Simulation summary

r2SCAN meta-GGA predicts that TiO2 (space group Pnma) has a hull distance of 88 meV/atom, a cohesive energy of 6.69 eV/atom and a crystal density of 3.86 g/cc. In experiments on TiO2 (phase not stated), the cohesive energy is 6.47 eV per atom and the density is 4.26 g/cm³.